Computed values

[DFT (r2SCAN)] PdSeTe (space group P21/m): volumetric mass density = 7.627 g/cc, average nearest-neighbor distance = 2.601 angstrom, length of lattice vector a = 5.115 angstrom, length of lattice vector b = 3.921 angstrom, unit-cell edge length c = 6.806 angstrom, conventional unit-cell parameter β = 93.03 degrees
[DFT (r2SCAN)] Ta3W (space group P4/nmm): volumetric mass density = 17.32 g/cc, E_compound − E_competing phases = 13 meV/atom, cohesion energy = 8.01 eV atom⁻¹, Fermi-level density of states = 1.05 per eV per atom